DFT results

Sr₄PtIn in C2/c / DFT-r2SCAN / minimum strontium–platinum bond distance d_min 3.05 Å / minimum strontium–indium bond distance d_min 3.45 Å
hexagonal CuS (0001) deposited on tetragonal W₅Si₃ (110) / r²SCAN+rVV10 / shortest interatomic distance across the interface 2.35 Å
PtZnBi (110) surface in F4̄3m / DFT-r2SCAN / E_surf 0.66 J/m²
Cu₂ZnGeSeS₃ in Cm / r²SCAN+rVV10 / ρ_calc 4.80 g cm⁻³ / ΔE vs. competing phases 10 meV atom⁻¹ / cohesive energy of the solid 3.76 eV per atom
Pt₃Se₄S₂ in C2/m / r²SCAN+D3(BJ) / highest Γ-point phonon frequency of the simulation cell 323.4 1/cm
BaIr in P6₃/mmc, neutral carbon in an interstitial position, supercell size: 32 atoms / DFT-PBEsol (remark: doubtful) / density of states within about 0.4 eV of the Fermi energy 0.570 states/eV per atom
orthorhombic scandium tungstate / DFT-r2SCAN / atomisation energy per atom including spin-orbit effects 6.60 eV per atom
YZnGa in P6₃/mmc / DFT-r2SCAN / number of 4d electrons per yttrium atom in filled states 2.2 / band center ε_4d − E_F of occupied Y states -2.19 eV / number of 3d electrons per zinc atom in filled states 9.9 / band center ε_3d − E_F of occupied Zn states -7.52 eV / number of 4s electrons per gallium atom in filled states 1.3 / band center ε_4s − E_F of occupied Ga states -6.68 eV